Task: estimate the LDA+U result for Sn₂HfBa₃O₉ (#164).
Answer: volume of the conventional unit cell 206.0 Å³ and number of atoms in the cell 15

Q: What does SevenNet-0 (machine-learned potential) give for InAlY₃N₅ (#44)?
A: The volume of the conventional unit cell (20 atoms) is 267.8 Å³ and the volume per atom is 13.39 Å³.